DFT results

At the DFT (r2SCAN) level, rhombohedral Ta3P6TeO24 (space group #146) shows a mean atoms-in-molecules (AIM) charge on Ta of 3.05 e, a mean atoms-in-molecules (AIM) charge on P of 3.91 e, a mean atoms-in-molecules (AIM) charge on Te of 2.69 e and a mean atoms-in-molecules (AIM) charge on O of -1.47 e.
At the DFT (r2SCAN) level, cubic TiW2Cr (space group #216) shows a mean atoms-in-molecules (AIM) charge on Ti of 1.24 e, a mean atoms-in-molecules (AIM) charge on W of -0.70 e and a mean atoms-in-molecules (AIM) charge on Cr of 0.17 e.
According to r²SCAN+rVV10, cubic Th6CCl15 (space group #229) has a mean atoms-in-molecules (AIM) charge on Th of 2.16 e, a mean atoms-in-molecules (AIM) charge on C of -2.37 e and a mean atoms-in-molecules (AIM) charge on Cl of -0.71 e.
At the DFT (r2SCAN) level, LaSc2MgPd4 (space group R-3m) shows a mean atoms-in-molecules (AIM) charge on La of 1.50 e, a mean atoms-in-molecules (AIM) charge on Sc of 1.56 e, a mean atoms-in-molecules (AIM) charge on Mg of 1.57 e and a mean atoms-in-molecules (AIM) charge on Pd of -1.55 e.
At the DFT (r2SCAN) level, orthorhombic ZrCuGe (space group #62) shows a mean atoms-in-molecules (AIM) charge on Zr of 1.46 e, a mean atoms-in-molecules (AIM) charge on Cu of -0.41 e and a mean atoms-in-molecules (AIM) charge on Ge of -1.05 e.
At the DFT (r2SCAN) level, tetragonal Sr2Zn4GaAl3 (space group #115) shows a mean atoms-in-molecules (AIM) charge on Sr of 1.34 e, a mean atoms-in-molecules (AIM) charge on Zn of -0.94 e, a mean atoms-in-molecules (AIM) charge on Ga of -0.39 e and a mean atoms-in-molecules (AIM) charge on Al of 0.49 e.
At the DFT (r2SCAN) level, monoclinic Ba2GeSi2 (space group #12) shows a mean atoms-in-molecules (AIM) charge on Ba of 1.18 e, a mean atoms-in-molecules (AIM) charge on Ge of -0.80 e and a mean atoms-in-molecules (AIM) charge on Si of -0.78 e.
According to DFT (r2SCAN), trigonal Ba3CdTi2O8 (space group #164) has a mean atoms-in-molecules (AIM) charge on Ba of 1.59 e, a mean atoms-in-molecules (AIM) charge on Cd of 1.33 e, a mean atoms-in-molecules (AIM) charge on Ti of 2.16 e and a mean atoms-in-molecules (AIM) charge on O of -1.30 e.
According to DFT (r2SCAN), BiGa2AlO6 (space group C2/c) has a mean atoms-in-molecules (AIM) charge on Bi of 2.02 e, a mean atoms-in-molecules (AIM) charge on Ga of 1.96 e, a mean atoms-in-molecules (AIM) charge on Al of 2.57 e and a mean atoms-in-molecules (AIM) charge on O of -1.42 e.
At the r²SCAN+rVV10 level, monoclinic C14H9ClN4O2 (space group #4) shows a mean atoms-in-molecules (AIM) charge on C of 0.11 e, a mean atoms-in-molecules (AIM) charge on H of 0.10 e, a mean atoms-in-molecules (AIM) charge on O of -0.48 e, a mean atoms-in-molecules (AIM) charge on N of -0.31 e and a mean atoms-in-molecules (AIM) charge on Cl of -0.24 e.
According to DFT (r2SCAN), orthorhombic EuAl (space group #59) has a mean atoms-in-molecules (AIM) charge on Eu of 0.97 e and a mean atoms-in-molecules (AIM) charge on Al of -0.97 e.
According to DFT (r2SCAN), NiPt2Ge3 (space group C2/m) has a mean atoms-in-molecules (AIM) charge on Ni of -0.06 e, a mean atoms-in-molecules (AIM) charge on Pt of -0.73 e and a mean atoms-in-molecules (AIM) charge on Ge of 0.51 e.
According to DFT (r2SCAN), cubic Mg2RhPd (space group #225) has a mean atoms-in-molecules (AIM) charge on Mg of 1.58 e, a mean atoms-in-molecules (AIM) charge on Rh of -1.66 e and a mean atoms-in-molecules (AIM) charge on Pd of -1.51 e.
According to DFT (r2SCAN), orthorhombic ThPu2N4 (space group #63) has a mean atoms-in-molecules (AIM) charge on Th of 2.40 e, a mean atoms-in-molecules (AIM) charge on Pu of 2.01 e and a mean atoms-in-molecules (AIM) charge on N of -1.60 e.
At the DFT (r2SCAN) level, monoclinic KGaP2O7 (space group #14) shows a mean atoms-in-molecules (AIM) charge on K of 0.90 e, a mean atoms-in-molecules (AIM) charge on Ga of 2.16 e, a mean atoms-in-molecules (AIM) charge on P of 3.89 e and a mean atoms-in-molecules (AIM) charge on O of -1.55 e.
At the DFT (r2SCAN) level, tetragonal La2Ir3CuSn4 (space group #115) shows a mean atoms-in-molecules (AIM) charge on La of 1.63 e, a mean atoms-in-molecules (AIM) charge on Ir of -1.48 e, a mean atoms-in-molecules (AIM) charge on Cu of -0.20 e and a mean atoms-in-molecules (AIM) charge on Sn of 0.34 e.
At the DFT (r2SCAN) level, orthorhombic Ca3AlP3 (space group #64) shows a mean atoms-in-molecules (AIM) charge on Ca of 1.45 e, a mean atoms-in-molecules (AIM) charge on Al of 2.10 e and a mean atoms-in-molecules (AIM) charge on P of -2.15 e.
According to r²SCAN+rVV10, triclinic MoO3Cl (space group #1) has a mean atoms-in-molecules (AIM) charge on Mo of 2.81 e, a mean atoms-in-molecules (AIM) charge on O of -0.94 e and a mean atoms-in-molecules (AIM) charge on Cl of 0.00 e.
According to DFT (r2SCAN), rhombohedral YSc2Ni9 (space group #166) has a mean atoms-in-molecules (AIM) charge on Y of 1.68 e, a mean atoms-in-molecules (AIM) charge on Sc of 1.54 e and a mean atoms-in-molecules (AIM) charge on Ni of -0.53 e.
At the DFT (r2SCAN) level, orthorhombic NiRu3Al4 (space group #47) shows a mean atoms-in-molecules (AIM) charge on Ni of -1.13 e, a mean atoms-in-molecules (AIM) charge on Ru of -2.34 e and a mean atoms-in-molecules (AIM) charge on Al of 2.04 e.
According to r²SCAN+rVV10, BaIn2As2 (space group R-3m) has a mean atoms-in-molecules (AIM) charge on Ba of 1.30 e, a mean atoms-in-molecules (AIM) charge on In of 0.56 e and a mean atoms-in-molecules (AIM) charge on As of -1.21 e.
At the DFT (r2SCAN) level, CaMgCo2Ge2 (space group P-3m1) shows a mean atoms-in-molecules (AIM) charge on Ca of 1.41 e, a mean atoms-in-molecules (AIM) charge on Mg of 1.60 e, a mean atoms-in-molecules (AIM) charge on Co of -0.54 e and a mean atoms-in-molecules (AIM) charge on Ge of -0.96 e.
At the DFT (r2SCAN) level, rhombohedral Rb2Sn(IO3)6 (space group #148) shows a mean atoms-in-molecules (AIM) charge on Rb of 0.90 e, a mean atoms-in-molecules (AIM) charge on Sn of 2.66 e, a mean atoms-in-molecules (AIM) charge on I of 2.71 e and a mean atoms-in-molecules (AIM) charge on O of -1.15 e.
According to DFT (r2SCAN), rhombohedral K2ZrW3O12 (space group #166) has a mean atoms-in-molecules (AIM) charge on K of 0.92 e, a mean atoms-in-molecules (AIM) charge on Zr of 2.72 e, a mean atoms-in-molecules (AIM) charge on W of 3.20 e and a mean atoms-in-molecules (AIM) charge on O of -1.18 e.